Computed values

Q: What does r²SCANh give for LaTa7O19 in P-6c2?
A: The total magnetic moment per atom is 0.00 Bohr magnetons per atom.

Q: What does r²SCAN give for Ag1 Mg8 Zn2 in Immm?
A: The unscreened plasma energy of the conduction electrons is 5.93 eV, the smallest eigenvalue of the unscreened plasma frequency tensor is 5.73 eV, the energy of the lowest-lying plasmon is 10.88 eV, the negative of the ratio of the real to the imaginary part of the permittivity at 633 nm is 1.1, the total solar absorptance of an opaque surface is 22 % and the fraction of daylight transmitted by a 10-nm-thick film is 15 %.

Q: What does r²SCAN give for B1 Br1 O3 Sn2 in P321?
A: The elastic constant C$_{13}$ is 18.04 GPa, the elastic constant C$_{33}$ is 40.44 GPa, the elastic constant C$_{44}$ is 15.81 GPa, the VRH Poisson's ratio is 0.306, the longitudinal wave velocity of the polycrystalline aggregate is 3.632 km s⁻¹ and the polycrystalline transverse sound velocity is 1.921 km s⁻¹.

Task: estimate the r²SCAN+U result for Cl6 Co1 Li4 in Cc.
Answer: ΔE$_f$ -1.74 eV atom⁻¹

Q: What does LDA give for La3 P3 Se2 Sr3 Te1 in Cm?
A: The direction-averaged hole mass m$_h$ (harmonic mean) is 0.591 m_e.

Q: What does r²SCAN give for Al1 Au1 Ni1 in I4mm?
A: The V$_{zz}$(Ni) is -1.11 ×10²¹ V/m², the η$_Q$(Ni) is 0.00, the abs(C$_Q$) for Ni is 4.35 MHz, the highest NQR transition frequency for Ni is 2.17 MHz, the V$_{zz}$(Al) is 1.01 ×10²¹ V/m² and the η$_Q$(Al) is 0.00.

Task: estimate the r²SCAN result for a (321) slab of Ir1 Si1 V6 in Pm$\bar{3}$.
Answer: specific surface energy 3.01 J/m2

Task: estimate the HSE result for Cd2 Cu1 O6 Te1 in C2/m.
Answer: maximum magnitude of the atomic-sphere moment μ(Cu) 0.75 μB